Calculated properties

Li2AlH5 (space group Cmcm) was studied in DFT-r2SCAN, where its electron effective mass along [100] equals 0.53 m₀, its electron mass parallel to the c-axis equals 0.60 m₀ and its me*[010] equals 0.62 m₀.